DFT results

Task: estimate the DFT-r2SCAN result for La₂AlSi₂ [Immm].
Answer: cell volume 235.9 Å³ and number of formula units Z 2

Q: What does CHGNet 0.3.0 (machine-learned potential) give for cubic perovskite SrFeO₃?
A: The cell volume is 60.00 Å³, the number of formula units Z is 1 and the volume per atom is 12.00 Å³.

Q: What does PBE+D3(BJ) give for α-HfNBr?
A: The cell volume is 125.8 Å³ and the number of formula units Z is 2.

Task: estimate the DFT-r2SCAN result for Hf₄N₃ [R3̄m].
Answer: cell volume (hexagonal axes, 21 atoms) 278.0 Å³

Task: estimate the PET-OMAD-S (machine-learned potential) result for BaCuAs [P6₃/mmc].
Answer: cell volume 146.3 Å³ and number of atoms in the cell 6

Q: What does DFT-r2SCAN give for Sc5P4S [I4/mmm]?
A: The cell volume (20 atoms) is 371.5 Å³.

Task: estimate the DFT-r2SCAN result for Mn2Ge [I4/mmm].
Answer: cell volume 177.7 Å³ and number of atoms in the cell 12

Q: What does DFT-r2SCAN give for CsC₈ [P6₃/mmc]?
A: The cell volume (Z = 2) is 259.9 Å³ and the volume per atom is 14.44 Å³.

Q: What does DFT-PBEsol give for RhCu₅ [Cmmm]?
A: The cell volume is 141.1 Å³ and the number of formula units Z is 2.

Q: What does r2SCAN+rVV10 give for Ba(NO₂)I [Pnma]?
A: The cell volume (Z = 4) is 460.2 Å³.

Task: estimate the r2SCAN+rVV10 result for CsLaS₂ [R3̄m].
Answer: cell volume (hexagonal axes, 12 atoms) 387.8 Å³

Task: estimate the PET-MAD-S 1.6 (machine-learned potential) result for Zr2AgGa [P4/mmm].
Answer: cell volume (Z = 1) 76.55 Å³ and volume per atom 19.14 Å³

Task: estimate the MS-PBEl result for ZrTiGe [I4/mmm].
Answer: cell volume 216.9 Å³ and number of atoms in the cell 12

Q: What does DFT-PBEsol give for LaAgOSe [I4₁md]?
A: The cell volume (16 atoms) is 312.8 Å³.

Q: What does DFT-r2SCAN give for YCuSnS₃ [Pnma]?
A: The cell volume (24 atoms) is 510.7 Å³.

Q: What does DFT-r2SCAN give for Fr₂AmTe₃O₁₂ [R3̄m]?
A: The cell volume (hexagonal axes) is 884.5 Å³ and the number of formula units Z is 3.

Q: What does DFT-r2SCAN give for Pt₄O₅ [P4₂/m]?
A: The cell volume is 226.3 Å³ and the number of atoms in the cell is 18.

Task: estimate the DFT-r2SCAN result for FrTa(AsO₄)₂ [C2/m].
Answer: cell volume (Z = 2) 442.6 Å³

Task: estimate the DFT-r2SCAN result for LaYRu₂Zn [Imm2].
Answer: cell volume 206.4 Å³ and number of formula units Z 2

Task: estimate the DFT-HSE06 result for YCu₅Te [P4/mmm].
Answer: cell volume (7 atoms) 127.2 Å³ and volume per atom 18.17 Å³

Q: What does PET-MAD-S 1.6 (machine-learned potential) give for GaAlB₂N₄ [P3m1]?
A: The cell volume is 67.16 Å³ and the number of formula units Z is 1.

Task: estimate the PBEsol+D3(BJ) result for H₄SnNI₃ [R3].
Answer: cell volume (hexagonal axes, 27 atoms) 645.4 Å³

Task: estimate the vdW-DF3-opt2 result for AuNiSb₂ [P3̄m1].
Answer: cell volume (4 atoms) 82.07 Å³

Q: What does DFT-PBEsol give for CuCd₂GaS₄ [I4̄]?
A: The cell volume is 339.7 Å³ and the number of formula units Z is 2.

Q: What does r2SCAN+SOC give for ZrAuZn₂ [Fm3̄m]?
A: The cell volume is 262.0 Å³ and the number of atoms in the cell is 16.

Task: estimate the r2SCAN+rVV10 result for TaPd₂Se₄ [P2₁/m].
Answer: cell volume (Z = 2) 274.5 Å³

Q: What does r2SCAN+rVV10 give for NaBi₃O₃SICl [P2₁/m]?
A: The cell volume (20 atoms) is 416.4 Å³.

Q: What does DFT-r2SCAN give for IrO3 [R-3c]?
A: The cell volume (hexagonal axes) is 255.4 Å³ and the number of atoms in the cell is 24.

Q: What does MACE-MPA-0 (machine-learned potential) give for zinc-blende BP [F-43m]?
A: The cell volume (8 atoms) is 92.87 Å³.

Q: What does DFT-r2SCAN give for PaGe₃ [Pm3̄m]?
A: The cell volume is 77.00 Å³ and the number of formula units Z is 1.

Task: estimate the PET-OMat-S+D3(BJ) (machine-learned potential) result for Ga₄AlBN₆ [R3].
Answer: cell volume (hexagonal axes, 36 atoms) 368.4 Å³

Task: estimate the DFT-r2SCAN result for KPb [I4₁/acd].
Answer: cell volume (64 atoms) 2566 Å³